[r²SCAN] Nb2ON2F (P-1): unit cell volume (12 atoms) = 132.7 Å³
[PBEsol] Bi6Cu5O12 (P-1): unit cell volume = 356.3 Å³, number of atoms in the cell = 23, volume per atom = 15.49 Å³
[PBEsol] ZnSnSb2 (I-42d): unit cell volume (Z = 4) = 497.3 Å³
[EAM (force field)] Ag4Au4Al (Cm): unit cell volume (Z = 2) = 302.0 Å³
[r²SCAN] Mg3IrO6 (R-3): unit cell volume (hexagonal axes, Z = 6) = 649.2 Å³
[revTPSS] Cd4SnSb (P4/mmm): unit cell volume (Z = 1) = 160.6 Å³, volume per atom = 26.77 Å³
[PBEsol] Au9AgIn2 (P4/mmm): unit cell volume (12 atoms) = 210.6 Å³
[rVV10] HfZrVS6 (R3): unit cell volume (hexagonal axes, Z = 3) = 572.9 Å³
[PET-OMat-S (machine-learned potential)] In4NPAs2 (R3m): unit cell volume (hexagonal axes) = 605.7 Å³, number of formula units Z = 3, volume per atom = 25.24 Å³
[r²SCAN+rVV10] Sn7F16 (C2/c): unit cell volume (Z = 4) = 1517 Å³
[r²SCAN] TaWN2 (Cm): unit cell volume (Z = 4) = 197.9 Å³, volume per atom = 12.37 Å³
[PET-OMAD-S (machine-learned potential)] InGaAlN3 (P3m1): unit cell volume (Z = 1) = 74.40 Å³
[PBEsol] Ti3MoAl2 (Cmmm): unit cell volume = 375.4 Å³, number of formula units Z = 4
[r²SCAN] BiMg2ScMo6O24 (Pc): unit cell volume (Z = 2) = 1163 Å³
[r²SCAN+rVV10] Cs5K4As3 (P-3m1): unit cell volume = 442.3 Å³, number of formula units Z = 1
[PBEsol] CeRuCr (Imma) (remark: not the ground state; doubtful): unit cell volume = 197.4 Å³, number of formula units Z = 4
[r²SCAN+rVV10] FrTlMnF5 (Pmmm): unit cell volume (8 atoms) = 160.0 Å³
[r²SCAN-L] WNiCu2 (P4mm): unit cell volume (4 atoms) = 50.29 Å³
[HSE06] Mg10Ni3O16 (Pmmn): unit cell volume = 566.1 Å³, number of atoms in the cell = 58, volume per atom = 9.760 Å³
[r²SCAN+rVV10] RbYSe2 (R-3m): unit cell volume (hexagonal axes, Z = 3) = 361.9 Å³
[PET-MAD-S 1.6 (machine-learned potential)] MgCdSi2P4 (I-4): unit cell volume = 337.6 Å³, number of formula units Z = 2
[r²SCAN] Na2AgBiS4 (P2): unit cell volume = 349.4 Å³, number of formula units Z = 2
[PBEsol] Ca4Ga3Ge (Pmm2): unit cell volume = 201.3 Å³, number of formula units Z = 1
[r²SCAN] Lu5Co2B6 (R-3m): unit cell volume (hexagonal axes, Z = 3) = 548.7 Å³
[r²SCAN] BaAgAuSiTe3Se (P1): unit cell volume = 252.7 Å³, number of atoms in the cell = 8
[HSE06+D3(BJ)] Al3GaSn4Te4 (Pm): unit cell volume = 370.8 Å³, number of formula units Z = 1, volume per atom = 30.90 Å³
[PET-OMat-S (machine-learned potential)] HfTi5N6 (C2/m): unit cell volume (24 atoms) = 240.6 Å³, volume per atom = 10.02 Å³
[SCAN+rVV10] Au5Ag (P-62m): unit cell volume (Z = 1) = 101.6 Å³, volume per atom = 16.93 Å³
[PBEsol] V4Fe3CoPt2Ni6 (C2): unit cell volume (Z = 2) = 374.2 Å³
[PET-OMAD-S (machine-learned potential)] CuAl3 (P-3m1): unit cell volume = 58.97 Å³, number of atoms in the cell = 4, volume per atom = 14.74 Å³
[r²SCAN+SOC] SrLiAs (P-6m2): unit cell volume (Z = 1) = 72.43 Å³
[HSE06] CuAlTe2 (I-42d): unit cell volume = 441.9 Å³, number of atoms in the cell = 16